DFT results

With DFT-PBEsol, we obtain for CuSbSr in P-6m2 a lowest ω_opt(Γ) (< 0 if imaginary) of 87.08 1/cm, a 300 K lattice-scattering resistivity in the basal plane of 41.77 μΩ·cm, a phonon-limited resistivity along the c axis at 300 K of 69.74 μΩ·cm, an electron-phonon coupling constant λ of 0.183 and an electron mean free path at 300 K of 10.45 nm.
Calculations on HgBe3S3Te in R3m with SOGGA yield a lowest ω_opt(Γ) (< 0 if imaginary) of 15.44 1/cm.
Calculations on CoNbSi in P4/nmm with MACE-MPA-0 (machine-learned potential) yield a lowest ω_opt(Γ) (< 0 if imaginary) of 117.5 1/cm.
With PET-OMat-S (machine-learned potential), we obtain for MoRhTaW in P4mm a lowest ω_opt(Γ) (< 0 if imaginary) of 96.45 1/cm.